[r²SCAN] triclinic gadolinium tungsten oxide Gd2W2O9 (P-1): bulk modulus B0 = 120 GPa
[r²SCAN] tetragonal Fe2Rh3 intermetallic (I4/mmm): bulk modulus B0 = 219 GPa
[r2SCAN+rVV10] monoclinic CuN4O10 (P21/m): bulk modulus B0 = 26 GPa
[r²SCAN] orthorhombic barium lanthanum copper sulfide BaLaCuS3 (Pnma): bulk modulus B0 = 65 GPa